tetragonal GeIrLaN (P4/nmm, #129) by TM → cell volume 137.8 Å³, number of atoms in the cell 8
PbCdTe2 (R-3m) by revPBE → cell volume (hexagonal axes, Z = 3) 397.0 Å³